Simulation summary

1. CaAlTaO5 (C2/c), Ta on Al's site: HSE06 (remark: further charges may be stable) (+2/0) level relative to the valence band maximum 4.47 eV, (+2/0) level's depth below the conduction band minimum 1.07 eV
2. WO2Cl2 (Pmc21), Se on Cl's site: HSE06 (remark: further charges may be stable) (+3/+2) level relative to the valence band maximum 1.29 eV, (+3/+2) level's depth below the conduction band minimum 1.90 eV, (+2/+1) level relative to the valence band maximum 1.30 eV, (+2/+1) level's depth below the conduction band minimum 1.90 eV, (+1/0) level relative to the valence band maximum 2.21 eV, donor ionization energy (+1/0) 0.98 eV
3. AgCd$_{2}$GaSe$_{4}$ (I$\bar{4}$2m), Co dopant on a Ga site: r²SCAN+rVV10 with HSE06 band edges acceptor ionization energy (0/-1) 0.59 eV, (0/-1) level's depth below the conduction band minimum 0.86 eV
4. K2Sn(NH2)6 (R-3), N vacancy: DD-RSH-CAM (remark: further charges may be stable) (+1/-1) level relative to the valence band maximum 4.99 eV, (+1/-1) level's depth below the conduction band minimum 1.06 eV